Crystal & Space group & Method & Remark & Result \\
\hline
BeCdGe$_{2}$P$_{4}$ & I$\bar{4}$, tetragonal & DFT (r2SCAN) & - & unit cell volume (Z = 2) 318.2 Å³ \\
gallium monobromide & C2/m, monoclinic & DFT (LDA) & - & cell volume V 238.3 Å³; number of atoms in the cell 8 \\
CaTi$_{2}$In$_{2}$Ga$_{2}$ & Imm2, orthorhombic & DFT (PBEsol) & - & volume of the unit cell (14 atoms) 271.9 Å³; volume per atom 19.42 Å³ \\
Zr2FeAu & Pmc21 & hybrid DFT (HSE06) & - & cell volume V 146.3 Å³; number of formula units Z 2 \\
Ga$_{2}$B$_{2}$N$_{3}$P & P$\bar{6}$m2, hexagonal & rev-vdW-DF2 & - & unit cell volume (Z = 1) 116.5 Å³; volume per atom 14.56 Å³ \\
Sr$_{2}$ScAuO$_{6}$ & Fm$\bar{3}$m, cubic & SevenNet-l3i5 (machine-learned potential) & - & unit cell volume 537.8 Å³; number of formula units Z 4; volume per atom 13.45 Å³ \\
TlSbSeTe & R3m & DFT (PBEsol) & - & unit-cell volume (hexagonal axes, Z = 3) 359.4 Å³ \\
SrAgTeCl & P4/nmm & hybrid DFT (HSE06) & - & cell volume (8 atoms) 217.0 Å³ \\
Ir$_{4}$Co$_{5}$Ni & P$\bar{6}$m2, hexagonal & DFT (PBEsol) & - & conventional cell volume (10 atoms) 121.9 Å³ \\
antimony monoiodide & Pnma, orthorhombic & vdW-DF-cx & - & conventional cell volume (Z = 4) 300.4 Å³ \\
Y$_{2}$GaN$_{3}$ & Cm, monoclinic & DFT (PBE) & - & unit cell volume 381.8 Å³; number of atoms in the cell 24 \\
CaPd2As3P & Imm2 & DFT (PBEsol) & - & cell volume 298.8 Å³; number of atoms in the cell 14 \\
Ti2CBi & C2/m & r2SCAN+rVV10 & - & unit cell volume 1251 Å³; number of atoms in the cell 72 \\
SrTiO3 & R3m & rigid-ion Morse (force field) & doubtful & unit cell volume (hexagonal axes) 181.1 Å³; number of atoms in the cell 15; volume per atom 12.07 Å³ \\
Pt$_{3}$Si & P2$_{1}$/m, monoclinic & DFT (r2SCAN) & - & cell volume (8 atoms) 120.1 Å³; volume per atom 15.01 Å³ \\
Zr8W & I4/mmm & hybrid DFT (HSE06) & - & unit-cell volume (Z = 2) 401.8 Å³; volume per atom 22.32 Å³ \\
ZrTaSi$_{3}$C$_{5}$ & Cm, monoclinic & DFT (PBEsol) & - & unit cell volume 241.7 Å³; number of atoms in the cell 20 \\
Hf$_{3}$TiS$_{5}$Se$_{3}$ & P3m1, trigonal & r2SCAN+D3(BJ) & - & cell volume 269.9 Å³; number of formula units Z 1 \\
Pb$_{2}$SnS$_{3}$ & Immm, orthorhombic & PET-MAD-S 1.6 (machine-learned potential) & - & volume of the conventional unit cell 313.5 Å³; number of atoms in the cell 12 \\
BaAuGe$_{3}$ & I4mm, tetragonal & DFT (PBEsol) & - & unit cell volume (Z = 2) 220.5 Å³; volume per atom 22.05 Å³ \\
BeHg$_{3}$Te$_{4}$ & I$\bar{4}$2m, tetragonal & hybrid DFT (HSE06) & - & unit cell volume (16 atoms) 503.2 Å³ \\
UPdAl & P$\bar{6}$2m, hexagonal & SevenNet-0 (machine-learned potential) & - & unit cell volume (Z = 3) 175.9 Å³ \\
SnGe2SiO8 & C2/m & MACE-MPA-0 (machine-learned potential) & - & volume of the unit cell 238.0 Å³; number of atoms in the cell 24; volume per atom 9.917 Å³ \\
RbBaVS$_{4}$ & P2$_{1}$/m, monoclinic & DFT (PBE) & - & unit cell volume 433.6 Å³; number of atoms in the cell 14 \\
AuSb & P6$_{3}$/mmc, hexagonal & r2SCAN+rVV10 & - & conventional cell volume 93.40 Å³; number of formula units Z 2 \\
Lu$_{8}$CoGa$_{3}$ & P6$_{3}$mc, hexagonal & DFT (PBE) & - & unit cell volume 562.3 Å³; number of atoms in the cell 24 \\
MnFe$_{2}$Si$_{3}$ & Cmmm, orthorhombic & DFT (r2SCAN) & - & volume of the unit cell 158.9 Å³; number of formula units Z 2 \\
Sc$_{4}$CoAg$_{2}$Ga & R$\bar{3}$m, rhombohedral & r2SCAN+rVV10 & - & cell volume (hexagonal axes, Z = 3) 436.0 Å³ \\
Co$_{3}$NiAlSi$_{3}$ & P1, triclinic & DFT (r2SCAN) & - & volume of the unit cell 173.9 Å³; number of atoms in the cell 16 \\
FeNi$_{2}$ & I4/mmm, tetragonal & DFT (PBE) & - & unit-cell volume (Z = 2) 66.92 Å³; volume per atom 11.15 Å³ \\
CeNiZn & P$\bar{6}$2m, hexagonal & DFT (r2SCAN) & - & cell volume (9 atoms) 162.1 Å³ \\
Cd$_{4}$N & Pm$\bar{3}$m, cubic & PW91 & - & unit cell volume (Z = 1) 103.0 Å³ \\